DFT results

Calculations on RbKPuO4 in Cmcm with r²SCAN yield an absolute local spin moment on Pu including SOC of 1.63 Bohr magnetons.
With r²SCAN, we obtain for 6H-perovskite Ba3BiRu2O9 an absolute local spin moment on Ru including SOC of 1.38 Bohr magnetons.
Calculations on Sc2CoIr5B2 in P4/mbm with r²SCAN yield an absolute local spin moment on Co including SOC of 2.31 Bohr magnetons and a net spin moment μS from a spin-orbit calculation of 0.01 μB per formula unit.
With r²SCAN, we obtain for Ta4FeRu3 in I4/mmm an absolute local spin moment on Fe including SOC of 2.18 Bohr magnetons and a net spin moment μS from a spin-orbit calculation of 2.56 μB per formula unit.
With r²SCAN+U, we obtain for Sr3Fe2CmO8 in Amm2 a Cm-site μ_spin magnitude (incl. SO coupling) of 6.13 Bohr magnetons.
With r²SCAN, we obtain for PdPt2 in I4/mmm an absolute local spin moment on Pd including SOC of 0.00 Bohr magnetons, an absolute local spin moment on Pt including SOC of 0.00 Bohr magnetons and a net spin moment μS from a spin-orbit calculation of 0.00 μB per formula unit.
With r²SCAN+U, we obtain for K3UI2Cl6 in C2/m an absolute local spin moment on U including SOC of 1.08 Bohr magnetons and a net spin moment μS from a spin-orbit calculation of 0.93 μB per formula unit.
With r²SCAN+rVV10, we obtain for UIBr2 in Cmcm an absolute local spin moment on U including SOC of 2.69 Bohr magnetons and a net spin moment μS from a spin-orbit calculation of 2.90 μB per formula unit.
With r²SCAN, we obtain for La21V8C12Bi7 in Fm-3m an absolute local spin moment on V including SOC of 0.39 Bohr magnetons.
With r²SCAN, we obtain for Ba5Os3O15Cl in P63cm an absolute local spin moment on Os including SOC of 0.33 Bohr magnetons and a net spin moment μS from a spin-orbit calculation of 2.91 μB per formula unit.
With r²SCAN, we obtain for CoNi2Ir3 in C2/m an absolute local spin moment on Co including SOC of 2.09 Bohr magnetons, an absolute local spin moment on Ni including SOC of 0.79 Bohr magnetons, an absolute local spin moment on Ir including SOC of 0.37 Bohr magnetons and a net spin moment μS from a spin-orbit calculation of 4.55 μB per formula unit.
With r²SCAN, we obtain for Fr3RhF7 in P4/mbm an absolute local spin moment on Rh including SOC of 0.57 Bohr magnetons and a net spin moment μS from a spin-orbit calculation of 0.99 μB per formula unit.
Calculations on K2ReBr6 in C2/m with r²SCAN+rVV10 yield an absolute local spin moment on Re including SOC of 1.92 Bohr magnetons.
With r²SCAN+U, we obtain for Bi2FeSbO8 in Cmmm an absolute local spin moment on Fe including SOC of 3.92 Bohr magnetons and a net spin moment μS from a spin-orbit calculation of 4.36 μB per formula unit.
Calculations on MnSbO4 in Pbcn with r²SCAN+U yield an absolute local spin moment on Mn including SOC of 3.39 Bohr magnetons and a net spin moment μS from a spin-orbit calculation of 4.00 μB per formula unit.
Calculations on CsCoIO6 in P312 with r²SCAN yield an absolute local spin moment on Co including SOC of 0.75 Bohr magnetons.
With r²SCAN, we obtain for YbRuB4 in Pbam an absolute local spin moment on Yb including SOC of 0.27 Bohr magnetons.
Calculations on Ti10CrSb5 in I422 with r²SCAN yield an absolute local spin moment on Cr including SOC of 2.58 Bohr magnetons.
With r²SCAN, we obtain for Hf3V2Al6 in Pmmn an absolute local spin moment on V including SOC of 1.48 Bohr magnetons.
With r²SCAN+rVV10, we obtain for CmHI2 in R3m a Cm-site μ_spin magnitude (incl. SO coupling) of 6.22 Bohr magnetons.
Calculations on IrPd2Pt in P4mm with r²SCAN yield an absolute local spin moment on Ir including SOC of 0.09 Bohr magnetons, an absolute local spin moment on Pd including SOC of 0.05 Bohr magnetons, an absolute local spin moment on Pt including SOC of 0.04 Bohr magnetons and a net spin moment μS from a spin-orbit calculation of 0.22 μB per formula unit.
Calculations on Hf2SnF11 in Ibam with r²SCAN yield an absolute local spin moment on Sn including SOC of 0.27 Bohr magnetons.
With r²SCAN, we obtain for Rb2Mg3HgF12 in R-3m an absolute local spin moment on Hg including SOC of 0.55 Bohr magnetons and a net spin moment μS from a spin-orbit calculation of 1.97 μB per formula unit.
Calculations on W2MnFe3 in P63/mmc with r²SCAN yield an absolute local spin moment on Mn including SOC of 2.97 Bohr magnetons, an absolute local spin moment on Fe including SOC of 1.76 Bohr magnetons and a net spin moment μS from a spin-orbit calculation of 2.11 μB per formula unit.
With r²SCAN, we obtain for MnSn2 in I4/mcm an absolute local spin moment on Mn including SOC of 3.59 Bohr magnetons.
Calculations on Tl2CuHgCl6 in C2/m with r²SCAN+rVV10 yield an absolute local spin moment on Cu including SOC of 0.55 Bohr magnetons.
Calculations on NpO2(SeO3) in P21/m with r²SCAN+rVV10 yield an absolute local spin moment on Np including SOC of 0.72 Bohr magnetons.
Calculations on CrAu14In in Amm2 with r²SCAN yield an absolute local spin moment on Cr including SOC of 3.85 Bohr magnetons and a net spin moment μS from a spin-orbit calculation of 4.20 μB per formula unit.
Calculations on K3Tl2US6 in P-1 with r²SCAN+rVV10 yield an absolute local spin moment on U including SOC of 0.51 Bohr magnetons.
With r²SCAN, we obtain for Ti2Ni2IrPtAl2 in P-4m2 an absolute local spin moment on Ni including SOC of 0.53 Bohr magnetons.